When GeAl in Cmmm, orthorhombic is calculated with PET-OMAD-S (machine-learned potential), the volume of the conventional unit cell (4 atoms) is 69.91 Å³ and the volume per atom is 17.48 Å³.
We ran MACE-MPA-0 (machine-learned potential) on Ca2TiO4 in I4/mmm and found that its volume of the conventional unit cell is 178.2 Å³ and its number of formula units Z is 2.
We ran LDA on WCrAl<sub>10</sub> in P312, trigonal and found that its volume of the conventional unit cell (Z = 1) is 173.2 Å³ and its volume per atom is 14.43 Å³.
When LiSe<sub>2</sub>O<sub>2</sub>Cl in Imm2, orthorhombic is calculated with PBE+D3(BJ), the volume of the conventional unit cell (Z = 2) is 261.0 Å³.